Crystal & Symmetry & Case & Functional & Remark & Result & experiment \\
\hline
ScNiSb & #194 & - & DFT-r2SCAN & - & plasma frequency 3.27 eV; rms Fermi velocity 3.81 ×10⁵ m/s; resistivity times mean free path 18.8 ×10⁻¹⁶ Ω m²; lowest plasma frequency 3.08 eV; highest plasma frequency 3.62 eV; resistivity times mean free path along best axis 13.8 ×10⁻¹⁶ Ω m² & - \\
barite-type barium chromate(VI) & - & - & DFT-r2SCAN & - & mean Bader basin volume (Ba) 23.5 Å³; mean Bader basin volume (Cr) 7.0 Å³; mean Bader basin volume (O) 15.5 Å³ & - \\
ordered Zr₀.₅Ti₀.₅PtPd₂ & #123 & - & DFT-r2SCAN & - & reflectance at 589 nm 63.63 %; refractive index at 589 nm 5.309; extinction coefficient at 589 nm 4.312; refractive index at 193 nm 1.044; extinction coefficient at 193 nm 2.033 & - \\
Mn5Si3-type Zr₅Si₃ & #193 & - & DFT-r2SCAN & - & shear modulus 88 GPa; Young's modulus 217 GPa & Young's modulus 220 GPa \\
MgLu₂SiO₆ & #87 & - & DFT (LDA) & doubtful: it includes the strain energy of another functional's geometry & formation energy -3.49 eV per atom & - \\
WCrMn & #74 & - & DFT-r2SCAN & - & bulk modulus 233 GPa & - \\
amorphous Hf54Ta46 oxide & - & - & r2SCAN+rVV10 & a learned potential made the glass & harmonic heat capacity (500 K) 0.331 J/(g K); harmonic heat capacity (600 K) 0.343 J/(g K) & - \\
Ca₃AlP₃ & #62 & P antisite on the Al site, in the growth that favours it most & r2SCAN with HSE06 band edges & - & formation energy with Fermi level in mid gap 1.82 eV & - \\
SrCaF2Br2 & P-1 & - & DFT-r2SCAN & - & lowest optical phonon at the zone centre (negative if imaginary) 54.73 cm⁻¹; mean electronic relative permittivity 2.597; long-wavelength refractive index (mean over directions) 1.612 & - \\
potassium barium orthophosphate & #62 & at 300 K & DFT-r2SCAN & - & lattice thermal conductivity in 100 nm grains 1.0 W/(m K); lattice thermal diffusivity 0.58 mm²/s; isochoric heat capacity 1.96 MJ/(m³ K) & - \\
CH₂N₄O & #92 & - & r2SCAN+rVV10 & - & electron density of states mass 15 m_e; effective density of conduction states at 300 K 1.4e+21 per cm³; distance to the next conduction band 0.00 eV; hole mass 14 m_e; hole density of states mass 18 m_e; effective density of valence states at 300 K 1.8e+21 per cm³ & - \\
CoNiCuSi & #216 & - & DFT-r2SCAN & - & largest spin moment within a sphere 1.28 μB & - \\
Ba₂Sn₂Bi & #65 & - & r2SCAN+rVV10 & - & permittivity at 633 nm (ε1) 5.7; permittivity at 633 nm (ε2) 17 & - \\
La₂Ir₂Ge₂C & #12 & - & DFT-r2SCAN & - & unscreened plasma energy of free electrons 3.07 eV; least unscreened plasma energy over polarisations 2.36 eV; lowest plasmon 14.95 eV; sunlight absorbed by an opaque piece 52 %; daylight through a 10 nm film 28 %; width of hyperbolic range 0.00 eV & - \\
ordered InSb₀.₇₅As₀.₂₅ & #215 & (100) slab, top layer half a layer of SbAs, then 2 In & r2SCAN+rVV10 & - & tensile surface stress averaged over directions 0.8 N/m & - \\
RbLiHgF6 & P312 & on the lattice of KLiHgF6 & DFT-HSE06 & - & lowest optical phonon at the zone centre (negative if imaginary) -725.0 cm⁻¹ & - \\
La2AuSn & Amm2 & - & DFT-r2SCAN & metallic, and in good metals electrons carry most of the heat & bulk over shear modulus 2.44; longitudinal sound speed 3.39 km/s; transverse sound speed 1.75 km/s; mean sound speed 1.95 km/s; Debye temperature 186 K; minimum lattice thermal conductivity 0.39 W/(m K) & - \\
Cs3BO3 & Pbam & - & DFT-r2SCAN & - & formation energy -2.04 eV per atom & - \\
Nb₂CoAs & #11 & - & DFT-r2SCAN & - & shear modulus 99.7 GPa; Young's modulus 255 GPa; Poisson ratio 0.28; density 8.59 g/cm³; hydrostatic bulk modulus 189 GPa; universal anisotropy index 0.39 & - \\
Sc2Se3 & Fddd & holes & r2SCAN+SOC & The undoped crystal's own electrons and holes change the coefficient by 10 μV/K or more up to 10¹⁸ per cm³ at 900 K, and the second set's often at heavier doping and lower temperature too. Those values hang on the gap, and on giving electrons and holes the same relaxation time. r2SCAN usually makes a gap too narrow. HSE06 gives these bands a gap of 1.30 eV & highest power factor over relaxation time (300 K) 4.9 ×10¹⁰ W/(m K² s); highest power factor over relaxation time (600 K) 13 ×10¹⁰ W/(m K² s); highest power factor over relaxation time (900 K) 22 ×10¹⁰ W/(m K² s) & - \\
LaBiO₂Se & #11 & - & DFT-HSE06 & - & theoretical least direct gap 3.37 eV; theoretical band gap with spin-orbit coupling 2.69 eV; theoretical least direct gap with spin-orbit coupling 2.82 eV & - \\
Zr₂MnZn₃ & #166 & - & OFR2 & doubtful: it includes the strain energy of another functional's geometry & formation energy -0.29 eV per atom & - \\
BeAlAsPo & #160 & temperature: 300 & DFT-HSE06 & - & lattice thermal conductivity along c at 300 K by the Boltzmann equation in HSE06 36.86 W/(m K) & - \\
Cs₂TeI₄Cl₂ & #139 & - & r2SCAN+rVV10 shifted to the HSE06 gap & - & refractive index at long wavelengths 2.35; electronic permittivity 5.53; refractive index at 589 nm 2.84; birefringence at long wavelengths 0.429; birefringence at 589 nm 0.931; onset of direct absorption at 1 per μm 2.40 eV & - \\